r2SCAN predicts that rhombohedral BS has a conventional cell volume (hexagonal axes) of 173.5 Å³ and a number of atoms in the cell of 12.

MEAM (force field) gives Rh [P6$_{3}$/mmc, No. 194] a conventional cell volume (4 atoms) of 54.90 Å³.

PBEsol gives Ag$_{3}$SbSe$_{3}$ [R3c, No. 161] a volume of the conventional unit cell (hexagonal axes) of 974.7 Å³, a number of atoms in the cell of 42 and a volume per atom of 23.21 Å³.

r2SCAN predicts that InAl$_{2}$N$_{2}$As [P3m1, No. 156] has a cell volume of 95.06 Å³ and a number of atoms in the cell of 6.

PBEsol predicts that ZrSi$_{3}$O$_{8}$ [C2, No. 5] has a unit cell volume (24 atoms) of 430.7 Å³.

PBEsol predicts that cubic NiP2 [Pa-3] has a unit-cell volume of 157.3 Å³ and a number of formula units Z of 4.

r2SCAN predicts that CeAl$_{4}$ [I4/mmm, No. 139] has a volume of the conventional unit cell of 205.9 Å³ and a number of formula units Z of 2.

RPBE predicts that CSiO$_{4}$ [P$\bar{3}$m1, No. 164] has a volume of the conventional unit cell (12 atoms) of 170.6 Å³.